Computed values

trigonal Tl₂NpBr₆ (P-31m)
functional: r2SCAN+rVV10
electrons per atom (filled shells, Tl 6s): 2.0
band centre from the valence band top (filled shells, Tl 6s): -3.75 eV
electrons per atom (filled shells, Tl 6p): 0.8
electrons per atom (filled shells, Np 6d): 2.2
electrons per atom (filled shells, Np 5f): 3.9
band centre from the valence band top (filled shells, Np 5f): -1.11 eV

tetragonal KNaSmNbO₅ (P4/nmm)
functional: r2SCAN
electrons per atom (filled shells, K 3p): 6.0
band centre from the valence band top (filled shells, K 3p): -12.72 eV
electrons per atom (filled shells, Sm 5d): 1.2
band centre from the valence band top (filled shells, Sm 5d): -2.65 eV
electrons per atom (filled shells, Nb 4d): 2.6
band centre from the valence band top (filled shells, Nb 4d): -3.42 eV

monoclinic C₄H₄BrN₂NaO₃ (C2/c)
functional: r2SCAN+rVV10
electrons per atom (filled shells, H 1s): 0.6
band centre from the valence band top (filled shells, H 1s): -6.53 eV
electrons per atom (filled shells, Br 4p): 5.7
band centre from the valence band top (filled shells, Br 4p): -0.49 eV

trigonal LaSc₂ (P-3m1)
functional: r2SCAN
electrons per atom (filled shells, La 5d): 2.6
band centre from the Fermi level (filled shells, La 5d): -0.99 eV
electrons per atom (filled shells, La 4f): 0.1
band centre from the Fermi level (filled shells, La 4f): -0.58 eV
electrons per atom (filled shells, Sc 3d): 1.8
band centre from the Fermi level (filled shells, Sc 3d): -0.81 eV

MgMn2S4 (P2/m)
functional: r2SCAN
electrons per atom (filled shells, Mn 3d): 5.3
band centre from the valence band top (filled shells, Mn 3d): -2.90 eV
electrons per atom (filled shells, S 3p): 4.9
band centre from the valence band top (filled shells, S 3p): -2.59 eV

tetragonal Ta₄ZnB (P4/mcc)
functional: r2SCAN
electrons per atom (filled shells, Ta 5d): 4.1
band centre from the Fermi level (filled shells, Ta 5d): -2.19 eV
electrons per atom (filled shells, Zn 3d): 9.9
band centre from the Fermi level (filled shells, Zn 3d): -7.31 eV
electrons per atom (filled shells, B 2p): 2.6
band centre from the Fermi level (filled shells, B 2p): -3.53 eV

monoclinic Tl₂UBr₂Cl₄ (C2/m)
functional: r2SCAN+U
electrons per atom (filled shells, Br 4p): 5.3
band centre from the valence band top (filled shells, Br 4p): -1.74 eV
electrons per atom (filled shells, Cl 3p): 5.3
band centre from the valence band top (filled shells, Cl 3p): -2.55 eV

trigonal CsNpSeS (P-3m1)
functional: r2SCAN+rVV10
electrons per atom (filled shells, Cs 5p): 6.0
band centre from the valence band top (filled shells, Cs 5p): -9.94 eV
electrons per atom (filled shells, Np 6d): 1.9
electrons per atom (filled shells, Np 5f): 4.2
band centre from the valence band top (filled shells, Np 5f): -1.03 eV
electrons per atom (filled shells, Se 4p): 4.7

tetragonal ZrNbCu₂Ge₄ (P4mm)
functional: r2SCAN
electrons per atom (filled shells, Ge 4s): 1.4
band centre from the Fermi level (filled shells, Ge 4s): -9.13 eV
electrons per atom (filled shells, Ge 4p): 2.9
band centre from the Fermi level (filled shells, Ge 4p): -3.62 eV

orthorhombic La₂IrCuGe₄ (Amm2)
functional: r2SCAN
electrons per atom (filled shells, La 5d): 2.2
band centre from the Fermi level (filled shells, La 5d): -2.57 eV
electrons per atom (filled shells, La 4f): 0.2
band centre from the Fermi level (filled shells, La 4f): -1.74 eV
electrons per atom (filled shells, Ir 5d): 8.0
band centre from the Fermi level (filled shells, Ir 5d): -2.98 eV

trigonal Ba₃Sc₂AmO₉ (P-3m1)
functional: r2SCAN
electrons per atom (filled shells, Am 5f): 5.8
band centre from the valence band top (filled shells, Am 5f): -1.97 eV
electrons per atom (filled shells, O 2p): 4.9
band centre from the valence band top (filled shells, O 2p): -2.13 eV

triclinic ZnGa₂Te₃Se (P1)
functional: r2SCAN+rVV10
electrons per atom (filled shells, Zn 3d): 10
band centre from the valence band top (filled shells, Zn 3d): -6.93 eV
electrons per atom (filled shells, Ga 4s): 1.1
band centre from the valence band top (filled shells, Ga 4s): -7.08 eV
electrons per atom (filled shells, Ga 4p): 1.9
electrons per atom (filled shells, Te 5s): 1.7

monoclinic Sn₃SbSe₆ (P2₁/m)
functional: r2SCAN+rVV10
electrons per atom (filled shells, Sn 5s): 1.6
band centre from the Fermi level (filled shells, Sn 5s): -6.88 eV
electrons per atom (filled shells, Sn 5p): 1.9
electrons per atom (filled shells, Sb 5s): 1.9
band centre from the Fermi level (filled shells, Sb 5s): -8.82 eV
electrons per atom (filled shells, Sb 5p): 2.4

AuSb2As2 (C2/m)
functional: r2SCAN+rVV10
electrons per atom (filled shells, Au 5d): 9.5
band centre from the Fermi level (filled shells, Au 5d): -4.79 eV
electrons per atom (filled shells, Sb 5s): 1.8
band centre from the Fermi level (filled shells, Sb 5s): -9.13 eV
electrons per atom (filled shells, Sb 5p): 3.0
band centre from the Fermi level (filled shells, Sb 5p): -3.55 eV

Na3Ce2MnSe6 (C2/m)
functional: r2SCAN+rVV10
electrons per atom (filled shells, Ce 5d): 2.0
electrons per atom (filled shells, Ce 4f): 1.1
band centre from the Fermi level (filled shells, Ce 4f): -0.71 eV
electrons per atom (filled shells, Mn 3d): 5.3
band centre from the Fermi level (filled shells, Mn 3d): -3.09 eV
electrons per atom (filled shells, Se 4p): 4.8

orthorhombic CeCr₂B₆ (Immm)
functional: r2SCAN
electrons per atom (filled shells, Ce 5d): 2.2
band centre from the Fermi level (filled shells, Ce 5d): -3.89 eV
electrons per atom (filled shells, Ce 4f): 1.1
band centre from the Fermi level (filled shells, Ce 4f): -0.81 eV
electrons per atom (filled shells, Cr 3d): 5.1
band centre from the Fermi level (filled shells, Cr 3d): -2.78 eV